{"compound": "La2MnAgAs2O2", "space_group": "P-4m2", "method": "DFT (r2SCAN)", "electronic density of states at the Fermi level N(E_F) [per eV per atom]": 0.26}
{"compound": "PrPt", "space_group": "Pnma", "method": "DFT (PBEsol)", "atomic volume [Å^3/atom]": 23.7}
{"compound": "PdPtCuGa", "space_group": "F-43m", "method": "DFT (r2SCAN)", "Im ε_inter at ħω = 0.5 eV": 67, "Im ε_inter at ħω = 0.75 eV": 23, "Im ε_inter at ħω = 1 eV": 10, "Im ε_inter at ħω = 1.25 eV": 8.8, "Im ε_inter at ħω = 1.5 eV": 12, "Im ε_inter at ħω = 2 eV": 12}
{"compound": "Mg4VO5", "space_group": "R-3m", "system": "temperature: 300", "method": "hybrid DFT (HSE06)", "4ph share of the total scattering rate of heat-carrying phonons at 300 K (HSE06 phonon BTE) [%]": 11.2, "Λ at κ_cum/κ_L = 0.5 (HSE06 phonon BTE, 300 K) [nm]": 22.0}
{"compound": "HfZrO4", "space_group": "Pc", "system": "yttrium at the zirconium position complexed with yttrium at the zirconium position, compositionally ordered alloy", "method": "PBE0", "(-2/0) charge transition level above the VBM [eV]": 1.42}
{"compound": "YMgNi2In4", "space_group": "Amm2", "method": "DFT (r2SCAN)", "σ_abs/V for a small spherical nanoparticle in water at λ = 400–700 nm [μm²/μm³]": 14, "σ_abs/V for a small spherical nanoparticle in water at λ = 700–1350 nm [μm²/μm³]": 6.0}
{"compound": "Ba2CaRuSb3", "space_group": "P21/m", "method": "DFT (r2SCAN)", "mass per unit volume [g cm⁻³]": 5.40, "energy relative to the most stable decomposition products [meV/atom]": 87, "cohesive energy (E_coh) [eV/atom]": 3.81, "DOS at the Fermi level [per eV per atom]": 0.27}
{"compound": "MgPd2Al", "space_group": "Fm-3m", "method": "DFT (r2SCAN)", "λ at the reflectance dip [nm]": 420, "dip reflectance [%]": 27}
{"compound": "SrSi(AsO4)2", "space_group": "C2/m", "method": "DFT (r2SCAN)", "effective mass of holes in the b direction [m_e]": 1.1, "m*_h (14° off [10−1]) [m_e]": 2.0, "m*_h (10° off [101]) [m_e]": 29}
{"compound": "Ta2VS6", "space_group": "Cm", "method": "DFT (r2SCAN)", "Θ_CW [K]": -120}
{"compound": "tetragonal SrCrO3", "space_group": "P4/mmm", "method": "r2SCAN+U", "calculated band gap [eV]": 0.00}
{"compound": "NaI(100) (Fm-3m) on top of MgTe(10-10) (P63mc)", "method": "r2SCAN+rVV10", "work of interfacial separation [J m⁻²]": 0.235, "shortest interfacial contact distance [Å]": 2.96, "interface dipole potential step ΔV [eV]": -1.13}
{"compound": "Pb3Sn2Se2Te3", "space_group": "R3m", "system": "(11-20) surface plane, film thickness 6.6 Å", "method": "hybrid DFT (HSE06)", "surface energy [J m⁻²]": 0.36}
{"compound": "NaIn2UCl6", "space_group": "R3", "method": "r2SCAN+U shifted to the HSE06 gap", "n_∞": 1.88, "high-frequency dielectric constant": 3.52, "RI at 589 nm": 1.95, "zero-frequency electronic birefringence Δn(0)": 0.004, "Δn at 589 nm": 0.004, "lowest photon energy with direct absorption coefficient α_dir ≥ 1 μm⁻¹ [eV]": 2.81}
{"compound": "BaCaZnSe3", "space_group": "Cmcm", "method": "r2SCAN+rVV10 shifted to the HSE06 gap", "lowest photon energy with direct absorption coefficient α_dir ≥ 1 μm⁻¹ [eV]": 3.09, "calculated blueshift of the absorption onset from the bandgap [eV]": 0.40, "lowest photon energy with direct absorption coefficient α_dir ≥ 10 μm⁻¹ [eV]": 4.09, "direct contribution to the absorption coefficient at 589 nm [per μm]": 0.00, "ideal solar conversion efficiency of a 0.5 micron thick PV cell without phonon-assisted absorption [%]": 3.5}
{"compound": "CsK2AlO3", "space_group": "C2/m", "method": "DFT (r2SCAN)", "mean Cs Bader volume [Å³]": 31.9, "mean K Bader volume [Å³]": 19.6, "mean Al Bader volume [Å³]": 3.8, "mean O Bader volume [Å³]": 19.0}
{"compound": "Hf2ZrC2N", "space_group": "P63/mmc", "method": "DFT (r2SCAN)", "total magnetic moment per atom [μB per atom]": 0.00}
{"compound": "Ca3PdIn3Sn2", "space_group": "P-62m", "method": "DFT (r2SCAN)", "product of resistivity and electron mean free path along the least favourable axis [×10⁻¹⁶ Ω m²]": 31.7}
{"compound": "La3MoO6", "space_group": "P-1", "method": "DFT (r2SCAN)", "enthalpy of formation [eV/atom]": -3.23}
{"compound": "Ga2TeS2", "space_group": "Cc", "system": "magnesium at the gallium position, crystallographic site 4a located at 0.15, 0.41, 0.48", "method": "r2SCAN+rVV10 with HSE06 band edges", "remark": "further charges may be stable", "free-to-bound emission linewidth at 300 K (electron capture in charge state 0) [eV]": 0.33}
{"compound": "Rb3NiO3", "space_group": "C2/m", "method": "r2SCAN+U", "convex hull distance ΔE_hull [meV/atom]": 0.0, "mass per unit volume [g cm⁻³]": 4.37}
{"compound": "TiSiC2", "space_group": "Pmm2", "method": "DFT (r2SCAN)", "DOS near E_F (about ±0.2 eV) [states/eV per atom]": 0.344, "Fermi-surface average of v_F [10⁵ m/s]": 5.131}
{"compound": "CsAuTe", "space_group": "Pmma", "system": "conduction electrons", "method": "r2SCAN + SOC", "maximum S²σ/τ at 300 K [×10¹⁰ W/(m K² s)]": 3.5, "maximum S²σ/τ at 600 K [×10¹⁰ W/(m K² s)]": 9.2, "maximum S²σ/τ at 900 K [×10¹⁰ W/(m K² s)]": 16}
{"compound": "(NH4)(N3)", "space_group": "Pmna", "method": "r2SCAN+rVV10", "electron DOS effective mass [m_e]": 1.3, "300 K effective density of conduction-band states N_C [cm^-3]": 3.8e+19, "energy of the next conduction band above the lowest one [eV]": 0.44, "hole effective mass m_p* [m_e]": 4.8, "m_h* (DOS) [m_e]": 4.6, "valence-band effective DOS at 300 K [cm^-3]": 2.5e+20}
{"compound": "GeSb2", "space_group": "P-3m1", "method": "r2SCAN+rVV10", "mass per unit volume [g cm⁻³]": 6.91, "energy relative to the most stable decomposition products [meV/atom]": 137, "cohesive energy (E_coh) [eV/atom]": 3.08, "DOS at the Fermi level [per eV per atom]": 0.46}
{"compound": "Ca3La2Si4", "space_group": "P21/c", "system": "(1 1 -1) surface plane, terminated by half a plane of Ca over La, from the bulk band edges", "method": "hybrid DFT (HSE06)", "conduction band minimum below the vacuum level [eV]": 1.94}
{"compound": "Ba3HoRu2O9", "space_group": "P63/mmc", "method": "DFT (r2SCAN)", "bulk modulus K [GPa]": 133}
{"compound": "Ni2RhSb", "space_group": "I-4m2", "method": "hybrid DFT (HSE06)", "calculated band gap [eV]": 0.00}
{"compound": "V5CoPt4", "space_group": "P4/mmm", "method": "DFT (r2SCAN)", "magnitude of the Co spin magnetic moment with spin-orbit coupling [Bohr magnetons]": 1.39}
{"compound": "LiTlReBr6", "space_group": "P-31c", "method": "r2SCAN+rVV10", "m_h (∥ ab) [m_e]": 3.1, "hole mass parallel to the c-axis [m_e]": 2.6}
{"compound": "MgCu2-type SrAl2", "method": "DFT (r2SCAN)", "calculated band gap [eV]": 0.00}
{"compound": "ZnInAlTeSe3", "space_group": "P1", "method": "r2SCAN+rVV10 and r2SCAN", "maximum longitudinal piezoelectric coefficient e_33* [C/m²]": 0.23, "piezoelectric coefficient d_33 maximized over crystal orientation [pC/N]": 3.5, "largest shear piezoelectric strain coefficient [pC/N]": 6.0, "absolute value of the hydrostatic piezoelectric charge coefficient [pC/N]": 0.3, "maximum longitudinal g coefficient [mV m/N]": 39.5, "maximum piezoelectric coupling k² for the thickness mode [%]": 0.7}